First-principles data

When Ti2NbMoSi4 [Pmm2] is calculated with r2SCAN, the ΔE_f is -0.35 eV atom⁻¹. We ran PBEsol on trigonal CaZn2N2 [P-3m1, #164] and found that its ΔE_f is -0.49 eV atom⁻¹. We ran r²SCAN+D4 on monoclinic LiAgCl4 [C2/c, #15] and found that its ΔE_f is -1.00 eV atom⁻¹. When tetragonal CaCo2SiGe [I4mm, #107] is calculated with SevenNet-l3i5 (machine-learned potential), the ΔE_f is -0.57 eV atom⁻¹. We ran HSE06 on trigonal VSn4S10 [P-3m1, #164] (remark: doubtful: it includes the strain energy of another functional's geometry) and found that its ΔE_f is -0.48 eV atom⁻¹. When rhombohedral Na5AgAs2 [R-3m, #166] is calculated with PET-OMat-S+D3(BJ) (machine-learned potential), the ΔE_f is -0.39 eV atom⁻¹. We ran HSE06 on hafnium zirconate [P2_1, #4] and found that its ΔE_f is -3.60 eV atom⁻¹. When trigonal V4Cr2Mn3 [P-3m1, #164] is calculated with r2SCAN, the ΔE_f is -0.11 eV atom⁻¹. We ran HSE06 on rhombohedral LiScPb2O6 [R3, #146] and found that its ΔE_f is -1.72 eV atom⁻¹. We ran PBEsol on trigonal KWOsO6 [P312, #149] and found that its ΔE_f is -1.65 eV atom⁻¹. We ran r2SCAN on tetragonal Ta2Zr2In2AlGa [P4mm, #99] (3 + 3 superlattice) and found that its ΔE_f is -0.26 eV atom⁻¹. When ScHfW4 [F-43m] is calculated with r2SCAN, the ΔE_f is -0.04 eV atom⁻¹. We ran PBEsol on Hf2Mn4Zn3C3 [Cmcm] and found that its ΔE_f is -0.39 eV atom⁻¹. We ran HSE06 on hexagonal LuCuGe [P6_3mc, #186] and found that its ΔE_f is -0.73 eV atom⁻¹. When hexagonal RuCu3 [P-6m2, #187] is calculated with mBEEF, the ΔE_f is 0.18 eV atom⁻¹. We ran PET-OMat-S (machine-learned potential) on Sc2ZrGaC [P4/mmm] and found that its ΔE_f is -0.67 eV atom⁻¹. When trigonal BiSc2AlTe5 [P3m1, #156] is calculated with r²SCAN+rVV10, the ΔE_f is -0.94 eV atom⁻¹. When rhombohedral Sr2AuP [R-3m, #166] is calculated with PBEsol+D3(BJ), the ΔE_f is -0.82 eV atom⁻¹. We ran MS2 on monoclinic Li2In2SiS6 [Cc, #9] and found that its ΔE_f is -0.94 eV atom⁻¹. When hexagonal NbAu2 [P6/mmm, #191] is calculated with revPBE, the ΔE_f is -0.14 eV atom⁻¹. When orthorhombic La2PtSn4 [Amm2, #38] is calculated with r2SCAN, the ΔE_f is -0.84 eV atom⁻¹. When tetragonal Ir3ZnGa4 [P-4n2, #118] is calculated with r2SCAN, the ΔE_f is -0.41 eV atom⁻¹. We ran r2SCAN on orthorhombic SrMg4Pt [Pmma, #51] and found that its ΔE_f is -0.45 eV atom⁻¹. We ran r2SCAN on tetragonal ScCuBi2 [P4/nmm, #129] and found that its ΔE_f is -0.26 eV atom⁻¹.